With PBEsol, we obtain for tetragonal CeYCu4In2 in P4/mmm an E_f of -0.28 eV atom⁻¹.

Calculations on VMoO5 in Cc with r2SCAN+U yield an E_f of -2.12 eV atom⁻¹.

Calculations on In4AlGaP2Sb4 in P1 with r2SCAN yield an E_f of -0.29 eV atom⁻¹.

Calculations on Ca2RhZn3 in R-3m with r2SCAN yield an E_f of -0.41 eV atom⁻¹.